compound & method & remark & Cahill-Pohl minimum thermal conductivity at 300 K [W/(m K)] & Cahill-Pohl minimum thermal conductivity at high temperature [W/(m K)] & longitudinal speed of sound [km/s] & transverse speed of sound [km/s] \\
\hline
amorphous Ge5Sb2Te3 & r2SCAN+rVV10 & a learned potential made the glass; its conductivities tend to be high & 0.35 & 0.36 & 2.91 & 1.60 \\
amorphous C43Si31H26 at 2.373 g/cm³ & r2SCAN+rVV10 & a learned potential made the glass & 1.7 & 2.6 & 9.55 & 5.82 \\
amorphous AlHfSiON (21.7 at.% Al, 15.9 at.% Hf, 4.2 at.% Si, 29.1 at.% O and 29.1 at.% N) & r2SCAN+rVV10 & a learned potential made the glass & 1.1 & 1.3 & 5.99 & 3.18 \\
amorphous hafnium strontium oxide (Hf0.69Sr0.31O1.69) & r2SCAN+rVV10 & a learned potential made the glass & 0.78 & 0.84 & 4.31 & 2.29 \\
amorphous As10Ge6Te76Se8 & r2SCAN+rVV10 & a learned potential made the glass; its conductivities tend to be high & 0.23 & 0.23 & 2.17 & 1.16 \\
amorphous Sb-Te-Ge (35 at.% Te and 17 at.% Ge, balance Sb) & r2SCAN+rVV10 & a learned potential made the glass; its conductivities tend to be high & 0.28 & 0.28 & 2.46 & 1.34 \\
amorphous Si0.929N0.071:H (16 at.% H, 2.285 g/cm3) & r2SCAN+rVV10 & a learned potential made the glass & 1.1 & 1.4 & 7.41 & 4.21 \\
amorphous Si89Al11 oxide & r2SCAN+rVV10 & a learned potential made the glass & 1.1 & 1.2 & 5.92 & 3.60 \\
amorphous C52Si25H23 at 2.574 g/cm³ & r2SCAN+rVV10 & a learned potential made the glass & 1.8 & 2.9 & 10.3 & 5.93 \\
amorphous Te-Se-Ge (22 at.% Se and 20 at.% Ge, balance Te) & r2SCAN+rVV10 & a learned potential made the glass; its conductivities tend to be high & 0.24 & 0.24 & 2.17 & 1.19 \\
amorphous SiB7.5N1.5 (2.677 g/cm3) & r2SCAN+rVV10 & a learned potential made the glass & 1.9 & 3.7 & 12.1 & 7.39 \\
amorphous magnesium aluminum silicon oxide (Al/(Mg+Al+Si) = 0.35, Si/(Mg+Al+Si) = 0.26) & r2SCAN+rVV10 & a learned potential made the glass & 1.3 & 1.6 & 7.12 & 3.95 \\